{"formula": "RuV2Ti", "sg": "F-43m, #216", "xc": "RPA@r2SCAN", "formation energy from the elements [eV atom⁻¹]": -0.28}
{"formula": "AgBSe2", "sg": "P-1, #2", "case": "hole-type charge carriers", "xc": "HSE06+SOC", "maximum S²σ/τ at 300 K [×10¹⁰ W/(m K² s)]": 8.0, "maximum S²σ/τ at 600 K [×10¹⁰ W/(m K² s)]": 22, "maximum S²σ/τ at 900 K [×10¹⁰ W/(m K² s)]": 35}
{"formula": "PbO2 (plumbic oxide)", "sg": "C2/m, #12", "case": "at a temperature of 300 K", "xc": "r²SCAN", "third- to second-order force ratio F3/F2 in percent at classical thermal displacements": 17, "4ph percentage of the scattering rate of heat-carrying modes": 8, "percentage contribution of tunneling to thermal conductivity": 3}
{"formula": "InCu8Mg3", "sg": "R3m, #160", "xc": "r²SCAN", "Cu 3d orbital occupancy per atom": 9.8, "centroid of the occupied Cu 3d PDOS (EF = 0) [eV]": -3.12, "In 5s orbital occupancy per atom": 1.5, "centroid of the occupied In 5s PDOS (EF = 0) [eV]": -5.89, "In 5p orbital occupancy per atom": 3.1, "centroid of the occupied In 5p PDOS (EF = 0) [eV]": -3.41}
{"formula": "antifluorite potassium hexabromoiridate", "xc": "r2SCAN+rVV10", "calculated E_gap [eV]": 0.00}
{"formula": "InSc2RbS4", "sg": "P-6m2, #187", "xc": "r²SCAN", "effective mass of conduction electrons within the a–b plane [m0]": 0.71, "me*[001] [m0]": 4.3}
{"formula": "R32 Ni3S2(01-12) on a Cmcm KCuO2(110) substrate", "xc": "r2SCAN+rVV10", "remark": "this method failed a lab check: work of separation", "W_sep [J/m²]": 1.41}
{"formula": "Mo2Nb6Ta", "sg": "C2/m, #12", "xc": "r²SCAN", "C46 [GPa]": -2.1}